When NaSrBi (P-62m) is calculated with r²SCAN+rVV10, the average Bader charge of Na is 0.77 e, the average Bader charge of Sr is 1.37 e and the average Bader charge of Bi is -2.13 e.
When V_{O} in monoclinic WO(P2O7) (C2/m) (site 8j at 0.11 0.26 0.11) is calculated with r²SCAN+rVV10 with HSE06 band edges (remark: further charges may be stable), the number of unpaired spins in charge state +2 is 0.00 and the number of unpaired spins in charge state +1 is 1.
We ran r²SCAN+rVV10 on monoclinic Pd3PtAs8 (P2_1) and found that its ΔEf is -0.40 eV/atom.
We ran r²SCAN on tetragonal NbAu8 (I4/mmm) and found that its reflectance (λ = 450 nm) is 51 %, its reflectance (λ = 550 nm) is 60 %, its reflectance (λ = 633 nm) is 65 % and its reflectance (λ = 650 nm) is 67 %.
When orthorhombic ZrMoGe (Pnma) is calculated with r²SCAN, the DOS at the Fermi level is 0.40 per eV per atom.
We ran PBEsol on monoclinic ordered Ga0.25Al0.75As0.75Sb0.25 (Cm) (-1% biaxial strain in the (100) plane) and found that its total energy per atom referenced to zero strain is 2.266 meV/atom and its mean biaxial stress (tension positive) is -1.520 GPa.
When monoclinic Mg8Ga2Si (C2/m) is calculated with r²SCAN, the width of the hyperbolic region is 0.00 eV and the mean interband ε″ (800–2500 nm) is 33.
We ran HSE06 on N_{O} in monazite-type BiPO4 (site 4e at 0.35 0.6 0.04) (remark: further charges may be stable) and found that its (3+/2+) defect level above the top of the valence band is 0.81 eV, its (3+/2+) defect level below the bottom of the conduction band is 4.52 eV, its (2+/1+) defect level above the top of the valence band is 1.29 eV, its (2+/1+) defect level below the bottom of the conduction band is 4.04 eV, its (1+/1-) defect level above the top of the valence band is 1.69 eV and its (1+/1-) defect level below the bottom of the conduction band is 3.64 eV.
We ran r²SCAN+rVV10 on cubic RhSi (111) deposited on trigonal SrMg2As2 (0001) (remark: this method failed a lab check: work of separation) and found that its interface separation energy is 1.81 J m⁻².
When Hf2ZrSnN (Cmcm) is calculated with r²SCAN, the C11 is 205 GPa, the C12 is 128 GPa, the C13 is 150 GPa, the C22 is 192 GPa, the C23 is 105 GPa and the C33 is 241 GPa.
We ran r²SCAN+rVV10 on the triclinic C18H20N4NiO6(-111) surface (P-1) (terminated by 2 H over 2 H and HO, from the bulk band edges) and found that its valence band maximum below the vacuum level is 4.78 eV.
We ran r²SCAN on tetragonal Ir2NbGa (P4/mmm) and found that its L* value is 78, its CIELAB a* is -2, its yellowness (b*) is -4 and its CIELAB chroma C* is 5.